Calculations on C$_{11}$H$_{11}$F$_{3}$N$_{2}$O$_{3}$S (P-1) with r2SCAN+rVV10 yield a volume of 10.1 Å^3/atom.
With r2SCAN meta-GGA, we obtain for BaCaZn$_{17}$ (R3m) a nearest-neighbour Zn–Zn distance of 2.58 angstrom, a shortest Ca–Zn distance of 3.15 angstrom and a shortest Ba–Zn distance of 3.26 angstrom.